First-principles data

intermetallic Nb$_5$Mn$_4$Fe (P4/mmm) was studied in r2SCAN, where its mean atoms-in-molecules (AIM) basin volume for Nb equals 14.3 Å^3, its mean atoms-in-molecules (AIM) basin volume for Mn equals 14.2 Å^3 and its mean atoms-in-molecules (AIM) basin volume for Fe equals 14.3 Å^3.